Calculated properties

non-crystalline Ta16Si8.6Hf6.1O69.3 by r²SCAN+rVV10 (remark: a learned potential made the glass) => vibrational entropy S_vib at 300 K 2.27 k_B per atom, ZPE 79.6 meV per atom
non-crystalline Al24.8Y12.4La2.8O60 by r²SCAN+rVV10 (remark: a learned potential made the glass) => vibrational entropy S_vib at 300 K 2.02 k_B per atom, ZPE 78.4 meV per atom
non-crystalline GeSeS (atomic ratio Ge:Se:S = 43:40:17) by r²SCAN+rVV10 (remark: a learned potential made the glass) => vibrational entropy S_vib at 300 K 4.52 k_B per atom, ZPE 30.4 meV per atom
amorphous Co77B13Ti10 by r²SCAN (remark: a learned potential made the glass) => vibrational entropy S_vib at 300 K 3.27 k_B per atom, ZPE 43.7 meV per atom
non-crystalline Si24.2Ge5.1Al4.8O65.9 by r²SCAN+rVV10 (remark: a learned potential made the glass) => vibrational entropy S_vib at 300 K 1.79 k_B per atom, ZPE 99.1 meV per atom
amorphous Fe62P17Co14Ni7 by r²SCAN (remark: a learned potential made the glass; some cells are partly ordered) => vibrational entropy S_vib at 300 K 3.50 k_B per atom, ZPE 38.7 meV per atom
non-crystalline Si–B–O–N (35.8 at.% Si, 4.4 at.% B, 22.7 at.% O and 37 at.% N) by r²SCAN+rVV10 (remark: a learned potential made the glass) => vibrational entropy S_vib at 300 K 1.27 k_B per atom, ZPE 112 meV per atom
non-crystalline AsSbSe (atomic ratio As:Sb:Se = 14:16:70) by r²SCAN+rVV10 (remark: a learned potential made the glass) => vibrational entropy S_vib at 300 K 5.29 k_B per atom, ZPE 23.7 meV per atom